Calculated properties

- In4Ni8Ca3 (#186): r2SCAN energy above hull 6 meV/atom, cohesive energy 3.81 eV/atom, states at Fermi level 0.66 per eV per atom, unenhanced Sommerfeld coefficient 23.1 mJ/(mol K²), density 6.78 g/cm³
- Cr4MnZnS8 (#216): r2SCAN vibrational entropy (50 K) 18 J/(mol K), vibrational entropy (100 K) 80 J/(mol K), vibrational entropy (200 K) 224 J/(mol K), vibrational entropy (298 K) 340 J/(mol K), vibrational entropy (600 K) 567 J/(mol K), vibrational entropy (1000 K) 742 J/(mol K)
- Ir3TiY2 (#194): r2SCAN energy above hull 0.0 meV/atom, cohesive energy 6.70 eV/atom, states at Fermi level 0.42 per eV per atom, unenhanced Sommerfeld coefficient 5.88 mJ/(mol K²), density 12.19 g/cm³, formation energy with spin-orbit coupling -0.977 eV/atom
- HgBeS2 (I-42d): r²SCAN+rVV10, harmonic, at constant volume harmonic heat capacity at 298 K by r2SCAN 84.0 J/(mol K)
- CuBa2N2(1 0 0) surface (#139), slab thickness = 8.0 Å: PBEsol+DMFT electronic heat capacity coefficient γ 12.830 mJ/(mol K²)
- Ir2La4F (#227): r2SCAN energy above hull 24 meV/atom, cohesive energy 5.81 eV/atom, states at Fermi level 0.64 per eV per atom, unenhanced Sommerfeld coefficient 10.57 mJ/(mol K²), density 7.87 g/cm³, formation energy with spin-orbit coupling -1.380 eV/atom
- eta-carbide-type Cu2Ti4O: r²SCAN, harmonic, at constant volume harmonic heat capacity at 298 K by r2SCAN 153.3 J/(mol K)
- RhLaSi (#129): PBEsol+DMFT electronic heat capacity coefficient γ 1.464 mJ/(mol K²)
- NiPt5Co4 (#10): PBEsol+DMFT electronic heat capacity coefficient γ 170.3 mJ/(mol K²)
- L10 PtV: PBEsol+DMFT electronic heat capacity coefficient γ 4.666 mJ/(mol K²)
- a-Si20.2Ge8.2Al5.8O65.7: r²SCAN+rVV10 (remark: a learned potential made the glass) vibrational entropy at 300 K 1.85 k_B per atom, zero-point energy 96.3 meV/atom
- Pd4Rh2La2B (#123): r2SCAN energy above hull 0.0 meV/atom, cohesive energy 5.40 eV/atom, states at Fermi level 0.19 per eV per atom, unenhanced Sommerfeld coefficient 4.14 mJ/(mol K²), density 10.03 g/cm³
- RhRuMg2As2 (#72): r2SCAN energy above hull 83 meV/atom, cohesive energy 4.02 eV/atom, states at Fermi level 0.43 per eV per atom, unenhanced Sommerfeld coefficient 6.06 mJ/(mol K²), density 6.58 g/cm³
- Al2Ti3Hf3 (#25): PBEsol+DMFT electronic heat capacity coefficient γ 18.344 mJ/(mol K²)
- RhLaN (#131): r2SCAN energy above hull 9 meV/atom, cohesive energy 5.73 eV/atom, states at Fermi level 0.31 per eV per atom, unenhanced Sommerfeld coefficient 2.22 mJ/(mol K²), density 7.87 g/cm³
- Ni2Pt2W (#12): PBEsol+DMFT electronic heat capacity coefficient γ 9.685 mJ/(mol K²)